r²SCAN+rVV10 run on monoclinic C9H6N2O3 in P2_1/c finished: hull distance = 487 meV atom⁻¹, cohesive energy (E_coh) = 5.10 eV atom⁻¹, density ρ = 1.66 g cm⁻³
r²SCAN+U run on tetragonal Rb2KNi2F7 in I4/mmm finished: mean on-site interatomic force constant (IFC) for Rb = 53 N/m, mean on-site interatomic force constant (IFC) for K = 43 N/m, mean on-site interatomic force constant (IFC) for Ni = 224 N/m, mean on-site interatomic force constant (IFC) for F = 89 N/m
r²SCAN run on tetragonal BaLa2MgCo in P4/mmm finished: average Ba Bader charge = 0.63 e, average La Bader charge = 0.58 e, average Mg Bader charge = 0.75 e, average Co Bader charge = -2.53 e
r²SCAN run on alpha-rhodium sesquioxide finished: hull distance = 7 meV atom⁻¹, cohesive energy (E_coh) = 4.77 eV atom⁻¹, density ρ = 7.97 g cm⁻³; vs observed: density = 8.2 g/cm³ (rhombohedral)
r²SCAN with HSE06 band edges run on cubic La2Zr2O7 (lanthanum zirconate) in Fd-3m, O vacancy, Wyckoff site 48f, x = 0.42, y = 0.12, z = 0.12 (remark: further charges may be stable) finished: 0–0 transition energy for hole capture starting from charge state +1 = 3.69 eV, mean phonon energy of the q → q + 1 hole-capture transition with q = +1 = 53 meV, luminescence band maximum for radiative capture of a hole by the defect with charge +1 = 2.66 eV
HSE06 run on triclinic Rb4Th2(P2Se6)3 in P-1 finished: calculated band gap Eg = 2.34 eV
PBEsol run on rhombohedral Ni3Si4 (10-11) surface in R-3m, thickness t = 9.3 Å finished: surface formation energy = 1.63 J/m²
r²SCAN run on In6IrO12 in R-3 finished: hull distance = 22 meV atom⁻¹, cohesive energy (E_coh) = 4.52 eV atom⁻¹, density ρ = 7.66 g cm⁻³, formation energy with SOC = -1.593 eV atom⁻¹
r²SCAN+rVV10 run on monoclinic K3TlNp2Se6 in C2/m finished: hull distance = 31 meV atom⁻¹, cohesive energy (E_coh) = 4.06 eV atom⁻¹, density ρ = 5.76 g cm⁻³, formation energy with SOC = -1.429 eV atom⁻¹
r²SCAN run on tetragonal ScAl3 (scandium trialuminide) in I4/mmm finished: average Sc Bader charge = 1.29 e, average Al Bader charge = -0.43 e
BLYP run on NaCl-type ytterbium monotelluride finished: formation enthalpy = -1.56 eV atom⁻¹
PBEsol run on In3GaSbAs3 in Amm2, +3.6% biaxial strain in the (100) plane, other dimensions held finished: min. optical phonon freq. at Γ (imag. as negative) = 44.57 cm^-1
HSE06 run on Co6PtNi in C2/m, +1.2% uniaxial strain along [100] finished: DOS near EF (about ±0.2 eV) = 0.387 states/eV per atom, spin polarisation near the Fermi level = -47.98 %, highest spin moment of any atom = 2.081 μ_B
r²SCAN with HSE06 band edges run on orthorhombic Y2S3 (yttrium(III) sulfide) in Pnma, S vacancy, 4c site (0.27, 0.25, 0.19), most favorable growth conditions for this defect (remark: further charges may be stable) finished: E_form (EF at midgap) = -1.09 eV
r²SCAN run on monoclinic Ca2RhSbO6 in P2_1/c finished: number of 4d electrons per rhodium atom in filled states = 7.3, mean energy of the filled rhodium 4d states measured from the valence band edge = -2.35 eV, number of 5s electrons per antimony atom in filled states = 0.7, mean energy of the filled antimony 5s states measured from the valence band edge = -9.39 eV, number of 5p electrons per antimony atom in filled states = 1.1, mean energy of the filled antimony 5p states measured from the valence band edge = -6.12 eV
r²SCAN run on CoBr2 in P-3m1, sheet, 4 layers finished: highest spin moment of any atom = 2.606 μ_B